According to r2SCAN, quasi-harmonic to first order, at constant pressure, with the electrons' part, if any, the Sc-V-Cr-Sn compound ScVCrSn (space group F-43m, no. 216) has a r2SCAN isobaric heat capacity at room temperature of 95.2 J/(mol K). According to r2SCAN, quasi-harmonic to first order, at constant pressure, with the electrons' part, if any, YNbN2 (yttrium niobium nitride) (space group R3m, no. 160) has a r2SCAN isobaric heat capacity at room temperature of 77.2 J/(mol K). According to r2SCAN, quasi-harmonic to first order, at constant pressure, with the electrons' part, if any, AlB2-type yttrium diboride (YB2) has a r2SCAN isobaric heat capacity at room temperature of 55.5 J/(mol K). According to r2SCAN, quasi-harmonic to first order, at constant pressure, with the electrons' part, if any, ScCr(BO3)2 (space group R-3) has a r2SCAN isobaric heat capacity at room temperature of 153 J/(mol K). At the r2SCAN, quasi-harmonic to first order, at constant pressure, with the electrons' part, if any level, CrTiN2 (chromium titanium nitride) (space group R-3m, no. 166) shows a r2SCAN isobaric heat capacity at room temperature of 75.2 J/(mol K). According to r2SCAN, quasi-harmonic to first order, at constant pressure, with the electrons' part, if any, Cs2NaFeF6 (cesium sodium iron fluoride) (space group Fm-3m, no. 225) has a r2SCAN isobaric heat capacity at room temperature of 236 J/(mol K). At the r2SCAN, quasi-harmonic to first order, at constant pressure, with the electrons' part, if any level, Gd3MgO (space group Pm-3m) shows a r2SCAN isobaric heat capacity at room temperature of 122.5 J/(mol K). At the r2SCAN+rVV10, quasi-harmonic to first order, at constant pressure, with the electrons' part, if any level, BaNi2 (space group P21/m) shows a r2SCAN isobaric heat capacity at room temperature of 73.5 J/(mol K). According to r2SCAN, quasi-harmonic to first order, at constant pressure, with the electrons' part, if any, Nb3Si2 (space group P4/mbm) has a r2SCAN isobaric heat capacity at room temperature of 112.5 J/(mol K). According to r2SCAN+rVV10, quasi-harmonic to first order, at constant pressure, with the electrons' part, if any, In3AlN4 (space group I-42m) has a r2SCAN isobaric heat capacity at room temperature of 147.2 J/(mol K). According to r2SCAN, quasi-harmonic to first order, at constant pressure, with the electrons' part, if any, olivine-type CaYGaO4 (space group Pnma) has a r2SCAN isobaric heat capacity at room temperature of 139.3 J/(mol K). At the r2SCAN, quasi-harmonic to first order, at constant pressure, with the electrons' part, if any level, bismuth sulfate (Bi2(SO4)3) (space group C2/c, no. 15) shows a r2SCAN isobaric heat capacity at room temperature of 284 J/(mol K). At the r2SCAN, quasi-harmonic to first order, at constant pressure, with the electrons' part, if any level, the Mg-Ir-Cu compound Mg2IrCu3 (space group R-3m, no. 166) shows a r2SCAN isobaric heat capacity at room temperature of 144.6 J/(mol K). According to r2SCAN, quasi-harmonic to first order, at constant pressure, with the electrons' part, if any, MnFeSi2 (manganese iron silicide) (space group P2_1, no. 4) has a r2SCAN isobaric heat capacity at room temperature of 89.2 J/(mol K). At the r2SCAN, quasi-harmonic to first order, at constant pressure, with the electrons' part, if any level, Be2SiO4 (space group I-4) shows a r2SCAN isobaric heat capacity at room temperature of 95.2 J/(mol K). When Be2SiO4 (phenacite, R-3) is measured, the heat capacity is 22.84 cal/(mol K) (298 K). According to r2SCAN+rVV10, quasi-harmonic to first order, at constant pressure, with the electrons' part, if any, CdBeSe2 (space group Pna21) has a r2SCAN isobaric heat capacity at room temperature of 89.2 J/(mol K).